We ran r2SCAN, against HSE06's band edges on a phosphorus-on-sulfur substitution in BeAg2GeS4 [Pmn21] and found that its donor energy level below the bottom of the conduction band is 1.64 eV, its dopant acceptor ionisation energy from the valence-band edge is 1.44 eV and its ionisation energy of the defect's deepest level with respect to the closer band edge is 0.66 eV.
We ran r2SCAN+rVV10, against HSE06's band edges on interstitial H in CdBe4Te5 [Pmn21] and found that its donor energy level below the bottom of the conduction band is 1.45 eV, its acceptor ionization energy is 0.35 eV, its ionisation energy of the defect's deepest level with respect to the closer band edge is 0.35 eV and its E_f(H_i⁺, E_F = E_VBM) is 1.61 eV.
We ran r2SCAN, against HSE06's band edges on iron at an interstitial site in Sn2ZrO6 [P-31m] and found that its donor energy level below the bottom of the conduction band is 0.98 eV, its acceptor ionization energy is 4.61 eV and its ionisation energy of the defect's deepest level with respect to the closer band edge is 2.32 eV.
We ran r2SCAN, against HSE06's band edges on magnesium at an interstitial site in Al2Cu2TeS3 [C2] and found that its donor energy level below the bottom of the conduction band is 0.95 eV and its ionisation energy of the defect's deepest level with respect to the closer band edge is 1.15 eV.
We ran r2SCAN, against HSE06's band edges on a titanium-on-tungsten substitution in WO3 [Pbcm] and found that its donor energy level below the bottom of the conduction band is 1.52 eV, its acceptor ionization energy is 1.38 eV, its ionisation energy of the defect's deepest level with respect to the closer band edge is 1.38 eV, its defect emission peak energy is 0.67 eV and its classical barrier for nonradiative carrier capture is 0.09 eV.
We ran r2SCAN, against HSE06's band edges on Pd on Bi's site in Bi4V2O11 [P21/c] and found that its donor energy level below the bottom of the conduction band is 2.37 eV, its acceptor ionization energy is 1.35 eV and its ionisation energy of the defect's deepest level with respect to the closer band edge is 1.35 eV.
When a molybdenum-on-lutetium antisite defect in orthorhombic Mo3Lu2O12 is calculated with r2SCAN, against HSE06's band edges, the donor energy level below the bottom of the conduction band is 2.27 eV, the acceptor ionization energy is 5.19 eV and the ionisation energy of the defect's deepest level with respect to the closer band edge is 2.43 eV.
We ran r2SCAN, against HSE06's band edges on sulfur at an interstitial site in ZrCa2O4 [Pbam] and found that its donor energy level below the bottom of the conduction band is 3.16 eV, its acceptor ionization energy is 3.39 eV and its ionisation energy of the defect's deepest level with respect to the closer band edge is 2.30 eV.
We ran r2SCAN, against HSE06's band edges on interstitial Mg in α-Y2Si2O7 [P-1] and found that its donor energy level below the bottom of the conduction band is 1.08 eV and its ionisation energy of the defect's deepest level with respect to the closer band edge is 1.08 eV.
We ran r2SCAN, against HSE06's band edges on sodium at an interstitial site in barium tetragermanate-type BaSi4O9 [P321] and found that its donor energy level below the bottom of the conduction band is 0.71 eV and its ionisation energy of the defect's deepest level with respect to the closer band edge is 0.71 eV.
When phosphorus at an interstitial site in monoclinic HfO2 [P21/c] is calculated with r2SCAN, against HSE06's band edges, the donor energy level below the bottom of the conduction band is 1.63 eV, the acceptor ionization energy is 4.05 eV and the ionisation energy of the defect's deepest level with respect to the closer band edge is 2.73 eV.
When nickel at an interstitial site in orthorhombic Ru2Si3 is calculated with r2SCAN, against HSE06's band edges, the donor energy level below the bottom of the conduction band is 0.76 eV and the ionisation energy of the defect's deepest level with respect to the closer band edge is 0.33 eV.
We ran a hydrogen-like model (on r2SCAN+rVV10's band mass) on lithium at an interstitial site in Sc2TeS2 [Immm] (remark: a hydrogen-like estimate) and found that its donor energy level below the bottom of the conduction band is 0.03 eV and its ionisation energy of the defect's deepest level with respect to the closer band edge is 0.03 eV.
We ran r2SCAN, against HSE06's band edges on a nitrogen-on-oxygen substitution in Pd3La2O9 [I23] and found that its donor energy level below the bottom of the conduction band is 1.51 eV, its acceptor ionization energy is 2.33 eV and its ionisation energy of the defect's deepest level with respect to the closer band edge is 1.39 eV.
When a lanthanum-on-strontium substitution in CaSrSiO4 [Pnma] is calculated with r2SCAN, against HSE06's band edges, the donor energy level below the bottom of the conduction band is 0.90 eV and the ionisation energy of the defect's deepest level with respect to the closer band edge is 0.90 eV.
When hydrogen at an interstitial site in famatinite-type Ga3InP4 is calculated with r2SCAN, against HSE06's band edges, the donor energy level below the bottom of the conduction band is 0.97 eV, the acceptor ionization energy is 1.25 eV, the ionisation energy of the defect's deepest level with respect to the closer band edge is 0.97 eV and the E_f(H_i⁺, E_F = E_VBM) is 1.08 eV.